First-principles data

In experiments on Na2S (Fm-3m), the bulk modulus is 49.4 GPa (antifluorite). r2SCAN, Reuss's bound at 300 K predicts that antifluorite Na2S (Fm-3m) has a r2SCAN-calculated K_Reuss at 300 K of 28 GPa.
r2SCAN, Reuss's bound at 300 K predicts that HoMnO3 (Pnma) has a r2SCAN-calculated K_Reuss at 300 K of 168.1 GPa.
Experiment gives Ti2O3 (R-3c) a bulk modulus of 208 GPa. r2SCAN+rVV10, Reuss's bound at 300 K gives α-titanium(III) oxide a r2SCAN-calculated K_Reuss at 300 K of 230 GPa.
r2SCAN, Reuss's bound at 300 K gives AlGe3Si6 (I-4m2) a r2SCAN-calculated K_Reuss at 300 K of 81 GPa.